compound, symmetry, functional, result
SrAu₄Sn, C2/m, r2SCAN, energy above hull (E_hull) 60 meV/atom; cohesive energy 3.56 eV atom⁻¹; D(EF) 0.39 per eV per atom; γ_band 5.58 mJ/(mol K²); ρ 11.95 g/cm3; spin-orbit-corrected formation energy per atom -0.438 eV atom⁻¹
Cu₃(P₂O₇)₂, P2₁/c, r2SCAN, energy above hull (E_hull) 57 meV/atom; cohesive energy 4.83 eV atom⁻¹; D(EF) 0.12 per eV per atom; γ_band 5.9 mJ/(mol K²); ρ 3.47 g/cm3
Bi₂ZnO₆, P4₂/mnm, "r2SCAN, harmonic, at constant volume", harmonic heat capacity CV at 298 K (r2SCAN) 179.1 J/(mol K)
HfTaNb₂C₄, Cmmm, PBEsol+DMFT, γ 7.680 mJ/(mol K²)
BaMg3In3, Pmmn, r2SCAN, energy above hull (E_hull) 7 meV/atom; cohesive energy 2.41 eV atom⁻¹; D(EF) 0.35 per eV per atom; γ_band 5.67 mJ/(mol K²); ρ 4.81 g/cm3
Y2Ni3RhGe4, P-4m2, r2SCAN, energy above hull (E_hull) 7 meV/atom; cohesive energy 5.08 eV atom⁻¹; D(EF) 0.43 per eV per atom; γ_band 10.1 mJ/(mol K²); ρ 7.70 g/cm3
Sr₂YSnN₃, P2₁/m, "PET-MAD, harmonic, on a structure that the potential relaxed and DFT didn't", MLIP ratio of the top to the bottom of the first phonon gap (1 if gapless) 1.03; vibrational zero-point energy calculated with a machine learning force field 46.4 meV/atom; MLIP vibrational entropy S_vib at 298 K 184.8 J/(mol K)
AuInTe, P3m1, r2SCAN+rVV10, energy above hull (E_hull) 93 meV/atom; cohesive energy 3.19 eV atom⁻¹; D(EF) 0.36 per eV per atom; γ_band 2.55 mJ/(mol K²); ρ 9.83 g/cm3; spin-orbit-corrected formation energy per atom -0.206 eV atom⁻¹
MoNiPt₆, C2/m, r2SCAN, energy above hull (E_hull) 14 meV/atom; cohesive energy 5.75 eV atom⁻¹; D(EF) 0.81 per eV per atom; γ_band 15.20 mJ/(mol K²); ρ 18.62 g/cm3; spin-orbit-corrected formation energy per atom -0.193 eV atom⁻¹
Yb₅Rh₄Ge₁₀, P4/mbm, r2SCAN, energy above hull (E_hull) 6 meV/atom; cohesive energy 4.47 eV atom⁻¹; D(EF) 1.13 per eV per atom; γ_band 50.7 mJ/(mol K²); ρ 9.24 g/cm3; spin-orbit-corrected formation energy per atom -0.764 eV atom⁻¹
Ti₅ZnSn₃, P6₃/mcm, r2SCAN, energy above hull (E_hull) 0.0 meV/atom; cohesive energy 4.28 eV atom⁻¹; D(EF) 0.61 per eV per atom; γ_band 12.96 mJ/(mol K²); ρ 6.77 g/cm3; spin-orbit-corrected formation energy per atom -0.425 eV atom⁻¹
Y3Mg9Pd2, Immm, r2SCAN, energy above hull (E_hull) 94 meV/atom; cohesive energy 2.81 eV atom⁻¹; D(EF) 0.77 per eV per atom; γ_band 25.5 mJ/(mol K²); ρ 3.61 g/cm3